Within r²SCAN, La5Ge2C2 (Pbam, orthorhombic) is found to have a n(La 5d) per atom summed over filled states of 2.0, an occupied La 5d band centre relative to EF of -2.02 eV, a n(La 4f) per atom summed over filled states of 0.2, an occupied La 4f band centre relative to EF of -1.52 eV, a n(Ge 4s) per atom summed over filled states of 1.4 and an occupied Ge 4s band centre relative to EF of -7.75 eV.
ZnC8O4F4·4H2O (P-1) was studied in r²SCAN+rVV10, where its n(O 2p) per atom summed over filled states equals 4.9, its VBM-referenced center of mass of the occupied O 2p partial DOS equals -3.75 eV, its n(F 2p) per atom summed over filled states equals 5.2 and its VBM-referenced center of mass of the occupied F 2p partial DOS equals -5.89 eV.
InAu2Mg7 (I4/mmm, tetragonal) was studied in r²SCAN, where its n(Au 5d) per atom summed over filled states equals 9.8, its occupied Au 5d band centre relative to EF equals -5.21 eV, its n(In 5s) per atom summed over filled states equals 1.7, its occupied In 5s band centre relative to EF equals -5.62 eV, its n(In 5p) per atom summed over filled states equals 3.8 and its occupied In 5p band centre relative to EF equals -2.26 eV.
Np3PaRb4Te8 (R-3m, rhombohedral) was studied in r²SCAN+rVV10, where its n(Rb 4p) per atom summed over filled states equals 6.0, its occupied Rb 4p band centre relative to EF equals -12.63 eV, its n(Pa 6d) per atom summed over filled states equals 2.4, its n(Pa 5f) per atom summed over filled states equals 1.9, its occupied Pa 5f band centre relative to EF equals -0.77 eV and its n(Np 6d) per atom summed over filled states equals 2.0.
Sn11Ba3 (Immm, orthorhombic) was studied in r²SCAN, where its n(Ba 5p) per atom summed over filled states equals 6.0, its occupied Ba 5p band centre relative to EF equals -14.43 eV, its n(Sn 5s) per atom summed over filled states equals 1.6, its occupied Sn 5s band centre relative to EF equals -6.98 eV, its n(Sn 5p) per atom summed over filled states equals 2.7 and its occupied Sn 5p band centre relative to EF equals -2.98 eV.
OsHgO4 (C2/c, monoclinic) was studied in r²SCAN+rVV10, where its n(Hg 5d) per atom summed over filled states equals 10, its occupied Hg 5d band centre relative to EF equals -6.54 eV, its n(Os 5d) per atom summed over filled states equals 4.7, its occupied Os 5d band centre relative to EF equals -8.28 eV, its n(O 2p) per atom summed over filled states equals 4.6 and its occupied O 2p band centre relative to EF equals -5.51 eV.
Pt2Ir (I4/mmm, tetragonal) was studied in r²SCAN, where its n(Ir 5d) per atom summed over filled states equals 7.9, its occupied Ir 5d band centre relative to EF equals -3.52 eV, its n(Pt 5d) per atom summed over filled states equals 8.9 and its occupied Pt 5d band centre relative to EF equals -3.86 eV.
Within r²SCAN, Sn3Ba2 (Cmce, orthorhombic) is found to have a n(Ba 5p) per atom summed over filled states of 6.0, an occupied Ba 5p band centre relative to EF of -14.01 eV, a n(Sn 5s) per atom summed over filled states of 1.6, an occupied Sn 5s band centre relative to EF of -6.97 eV, a n(Sn 5p) per atom summed over filled states of 3.2 and an occupied Sn 5p band centre relative to EF of -2.08 eV.
Within r²SCAN+rVV10, C18H18N2O2 (P-1, triclinic) is found to have a n(C 2p) per atom summed over filled states of 2.8, a VBM-referenced center of mass of the occupied C 2p partial DOS of -4.82 eV, a n(H 1s) per atom summed over filled states of 0.7, a VBM-referenced center of mass of the occupied H 1s partial DOS of -5.55 eV, a n(O 2p) per atom summed over filled states of 4.7 and a VBM-referenced center of mass of the occupied O 2p partial DOS of -3.11 eV.
Within r²SCAN+U, ZnFeO2F5 (Imma, orthorhombic) is found to have a n(Zn 3d) per atom summed over filled states of 9.9, a VBM-referenced center of mass of the occupied Zn 3d partial DOS of -3.87 eV, a n(Fe 3d) per atom summed over filled states of 5.5, a VBM-referenced center of mass of the occupied Fe 3d partial DOS of -5.67 eV, a n(O 2p) per atom summed over filled states of 3.7 and a VBM-referenced center of mass of the occupied O 2p partial DOS of -4.72 eV.
Within r²SCAN, Al2Cu3PdTi2 (P-4m2, tetragonal) is found to have a n(Ti 3d) per atom summed over filled states of 3.0, an occupied Ti 3d band centre relative to EF of -2.25 eV, a n(Pd 4d) per atom summed over filled states of 9.3, an occupied Pd 4d band centre relative to EF of -4.25 eV, a n(Cu 3d) per atom summed over filled states of 9.7 and an occupied Cu 3d band centre relative to EF of -3.79 eV.
Zn16AgZr2 (R3m, rhombohedral) was studied in r²SCAN, where its n(Zr 4d) per atom summed over filled states equals 3.8, its occupied Zr 4d band centre relative to EF equals -1.89 eV, its n(Ag 4d) per atom summed over filled states equals 9.8, its occupied Ag 4d band centre relative to EF equals -5.48 eV, its n(Zn 3d) per atom summed over filled states equals 10 and its occupied Zn 3d band centre relative to EF equals -7.93 eV.
Within r²SCAN+U, MnSnO4 (I41md) is found to have a n(Mn 3d) per atom summed over filled states of 4.7, a VBM-referenced center of mass of the occupied Mn 3d partial DOS of -4.20 eV, a n(Sn 5s) per atom summed over filled states of 0.6, a VBM-referenced center of mass of the occupied Sn 5s partial DOS of -6.85 eV, a n(Sn 5p) per atom summed over filled states of 0.8 and a VBM-referenced center of mass of the occupied Sn 5p partial DOS of -4.38 eV.
PdRhNi6 (P4/mmm, tetragonal) was studied in r²SCAN, where its n(Ni 3d) per atom summed over filled states equals 8.8, its occupied Ni 3d band centre relative to EF equals -2.26 eV, its n(Rh 4d) per atom summed over filled states equals 8.4, its occupied Rh 4d band centre relative to EF equals -3.14 eV, its n(Pd 4d) per atom summed over filled states equals 9.3 and its occupied Pd 4d band centre relative to EF equals -3.61 eV.
Pd13La3B2 (P6/mmm, hexagonal) was studied in r²SCAN, where its n(La 5d) per atom summed over filled states equals 1.9, its occupied La 5d band centre relative to EF equals -2.89 eV, its n(La 4f) per atom summed over filled states equals 0.2, its occupied La 4f band centre relative to EF equals -2.29 eV, its n(Pd 4d) per atom summed over filled states equals 9.2 and its occupied Pd 4d band centre relative to EF equals -2.98 eV.
Within r²SCAN, Os2Mg4NaH13 (P6_3/mmc, hexagonal) is found to have a n(Os 5d) per atom summed over filled states of 7.6, a VBM-referenced center of mass of the occupied Os 5d partial DOS of -1.44 eV, a n(H 1s) per atom summed over filled states of 1.4 and a VBM-referenced center of mass of the occupied H 1s partial DOS of -3.37 eV.